Calculated properties

crystal, space group, theory, unscreened plasma energy of free electrons [eV], least unscreened plasma energy over polarisations [eV], plasmonic quality −ε1/ε2 at 633 nm, sunlight absorbed by an opaque piece [%], daylight through a 10 nm film [%], width of hyperbolic range [eV]
Ta3FeB7, Cmcm, DFT (r2SCAN), 3.55, 3.25, 0.19, 37, 19, 0.00